Simulation summary

| Crystal | Method | Threshold voltage (Vt) [V] | Areal carrier density in the channel [10¹²/cm²] | Effective work function (EWF) [eV] |
|---|---|---|---|---|
| TiN/HfO2 (1.9 nm)/SiO2 (0.7 nm) stack with 2 Zr in the cap plane, 3 N in the O plane and 4 Mo in the contact plane | r2SCAN | 0.403 | 4.26 | 4.61 |